With r²SCAN, we obtain for Ba4GaSbO8 (Cmmm) a Cv(50 K) of 67 J/(mol K), a Cv(100 K) of 154 J/(mol K), a Cv(200 K) of 251 J/(mol K), a Cv(298 K) of 294 J/(mol K), a Cv(600 K) of 333 J/(mol K) and a Cv(1000 K) of 343 J/(mol K).